DFT results

CoTcO4Br [P-1] / HSE06 / sizes of the largest moments within atomic spheres (Co) 2.57 μB
CuCo(SO4)2 [P21/c] / HSE06 / sizes of the largest moments within atomic spheres (Co) 2.63 μB / sizes of the largest moments within atomic spheres (Cu) 0.79 μB